We ran r²SCAN with HSE06 band edges on a N substitutional on O (N_{O}) in CoBO3 (R-3c) (reservoirs: phases into which the host would decompose) and found that its ΔHf (EF = E_VBM + Eg/2) is 3.74 eV.
We ran r2SCAN meta-GGA on Ba2In (Pnma) and found that its calculated band gap is 0.0 eV.
When a slab cut parallel to the (001) plane of Fe2PdNi6 (about 7 Å thick, orientation given in the ordered crystal's axes, with cobalt in place of the outermost nickel) is calculated with r2SCAN meta-GGA, the net magnetic moment μ is 1.5 μ_B/atom.
We ran r2SCAN meta-GGA on Cs3La(N3)6 (P-1) and found that its stiffness coefficient c45 is 1.5 GPa, its stiffness coefficient c46 is 2.1 GPa and its stiffness coefficient c56 is -2.5 GPa.
We ran r2SCAN meta-GGA on Y3MgAgAu2Ga2 (Amm2) and found that its imaginary part of the interband dielectric function at 0.5 eV is 35, its imaginary part of the interband dielectric function at 0.75 eV is 30, its imaginary part of the interband dielectric function at 1 eV is 36, its imaginary part of the interband dielectric function at 1.25 eV is 35, its imaginary part of the interband dielectric function at 1.5 eV is 28 and its imaginary part of the interband dielectric function at 2 eV is 18.
We ran r²SCAN+rVV10 on C9H7FeO4 (P-1) and found that its energy above the convex hull is 270 meV atom⁻¹, its cohesive energy per atom is 5.21 eV/atom and its density is 1.91 g/cm³.
When AlAs (001) covered by Na is calculated with r²SCAN with HSE06 band edges (remark: this method failed a lab check: a barrier's change between two contacts on one III–V crystal; this method failed a lab check: a barrier's change between two nitrides or other such compounds on Si or Ge), the n-type SBH is 0.602 eV and the p-type SBH is 1.39 eV.
We ran r²SCAN shifted to the HSE06 gap on Cr2VS4 (Cm) and found that its long-wavelength limit of the optical refractive index n∞ is 3.73, its high-frequency dielectric constant is 13.9, its refractive index at a wavelength of 589 nm is 2.85, its long-wavelength refractive-index anisotropy is 0.278, its birefringence value (Δn) at λ = 589 nm is 0.456 and its direct-transition absorption onset at α = 1 × 10⁴ cm⁻¹ is 1.21 eV.
When PbS2 (Pnnm) is calculated with PET-OMat-S (machine-learned potential), the V/N is 29 Å³ per atom.
We ran optB88-vdW on CaHOF (R3m) (+0.8% biaxial strain in the (0001) plane) and found that its V/N is 14 Å³ per atom.
When NbCoGa (P-62m) is calculated with r2SCAN meta-GGA, the V/N is 14 Å³ per atom.
When Ag5AsSe4Cl2 (Amm2) is calculated with r²SCAN+rVV10 shifted to the HSE06 gap, the n (E ∥ a, λ = 589 nm) is 3.82, the n (E ∥ b, λ = 589 nm) is 3.29 and the refractive index n in the crystallographic c direction at λ = 589 nm is 3.49.
When TeSeO4 (C222_1) is calculated with DFT (PBEsol), the electron effective mass is 0.92 mₑ.
We ran perturbation theory (r²SCAN) on CsRh5S8 (C2/m) (temperature: 600, bands: hse06, carriers: holes, doping: 19) and found that its clamped-ion permittivity ε∞ used for AMSET transport calculations is 15.0.
When C22H12N2O2S (P-1) (external pressure of 3 GPa) is calculated with rVV10 (remark: doubtful), the electron effective mass is 4.08 mₑ.
We ran r²SCAN+U on FeAm3O6 (Cmc2_1) and found that its energy above the convex hull is 7 meV atom⁻¹, its density is 10.12 g/cm³ and its formation enthalpy with spin-orbit coupling is -2.983 eV/atom.
We ran r2SCAN meta-GGA on BaLaSn (I4/mmm) and found that its bulk elastic modulus is 30 GPa.
We ran r²SCAN+U, from the elastic constants on Ba10HgPtV6O24 (P3) and found that its vL (polycrystal) is 4.07 km s⁻¹, its vt (polycrystal) is 2.16 km s⁻¹ and its ΘD (elastic) is 273 K.
We ran r²SCAN+D3(BJ) on a neutral Zn vacancy (V_{Zn}) (site 2 of 4) in ordered Hf0.25Zr0.75Zn2 (P3m1) (supercell size: 36 atoms, reference: pure elements) and found that its E_form is 2.3 eV.
We ran r2SCAN meta-GGA on Mn2TiGe (Fm-3m) and found that its V/N is 14 Å³ per atom.
When Pt3Cu2Ag (P-3m1) is calculated with r2SCAN meta-GGA, the unscreened plasma energy of the conduction electrons is 6.99 eV, the lowest of the three principal unscreened plasma energies is 5.00 eV, the energy of the lowest-lying plasmon is 23.48 eV, the −Re(ε)/Im(ε) at a wavelength of 633 nm is 0.62, the solar absorptance at zero transmittance is 29 % and the VLT (10 nm film) is 26 %.
When Mn2BrCl5 (Amm2) is calculated with r²SCAN+U+rVV10, the magnetic moment at the Mn site is 3.95 μB and the magnetic moment at the Br site is -0.15 μB.
We ran r2SCAN meta-GGA on an O substitutional on N (O_{N}) (next to 3 Ga and 3 Sc) in Sc3InGa2N6 (Pm) (substituted fraction x = 1/12) and found that its a-axis lattice constant is 4.510 Å, its lattice constant b is 4.502 Å, its c-axis length is 6.927 Å, its average nearest-neighbor distance at the 6-coordinate dopant site is 2.281 Å and its per-atom volume change ΔV/V0 is 0.477 %.
When Ge10SSeTe8 (C2/m) is calculated with DFT (PBEsol), the E_form is -0.1 eV/atom.
When hexagonal La2O2S (P-3m1) is calculated with r²SCAN's bands fitted to HSE06's (with spin-orbit coupling), the HSE06+SOC band gap of the bands used is 4.06 eV.
When a neutral Ni vacancy (V_{Ni}) in Ni2B (I4/mcm) (Ni-rich) is calculated with r2SCAN meta-GGA, the defect formation energy (no ionic relaxation) is 1.77 eV and the total moment difference (final − initial) is 0.0 μB.
When a S vacancy (V_{S}) in Sb2SeS2 (Pnma) (Wyckoff 4c, x = 0.36, y = 0.25, z = 0.77, in the chemical potential limit that most favors the defect) is calculated with r²SCAN+rVV10 with HSE06 band edges (remark: By its imaginary polar vibration the perfect crystal would distort at 0 K, and these numbers are for the undistorted form), the E_f(q = +2, EF = E_VBM) is 0.30 eV, the E_f(q = +1, EF = E_VBM) is 0.59 eV, the E_f(q = 0, EF = E_VBM) is 0.44 eV, the E_f(q = -1, EF = E_VBM) is 1.12 eV and the E_f(q = -2, EF = E_VBM) is 1.88 eV.
When KGdTe2 (R-3m) is calculated with r²SCAN+rVV10, the energy above the convex hull is 0.0 meV atom⁻¹, the cohesive energy per atom is 4.19 eV/atom, the density is 5.28 g/cm³ and the formation enthalpy with spin-orbit coupling is -1.632 eV/atom.
We ran PBEsol+DMFT on AgFeRh4Ga2 (P4/mmm) and found that its calculated band gap is 0.0 eV.
We ran r²SCAN+U on ZnNiRhO4 (Imma) and found that its bulk elastic modulus is 182 GPa.
We ran r²SCAN+U on AgCuF3 (Pbam) and found that its closest Cu–F contact distance is 1.89 Å and its closest Ag–F contact distance is 2.45 Å.
When NbPdP2 (Pnma) is calculated with r2SCAN meta-GGA, the unscreened plasma energy of the conduction electrons is 3.19 eV, the lowest of the three principal unscreened plasma energies is 2.55 eV, the energy of the lowest-lying plasmon is 20.41 eV, the solar absorptance at zero transmittance is 47 %, the VLT (10 nm film) is 25 % and the hyperbolic bandwidth is 0.00 eV.